Calculated properties

At the HSE06 level, Co$_2$As$_2$O$_7$ [P1, No. 1] shows a computed band-gap energy of 3.74 eV.

According to r2SCAN, monoclinic SnRhY4Ge4 [C2/m, monoclinic] has a N(E$_F$) including spin-orbit coupling of 0.38 per eV per atom.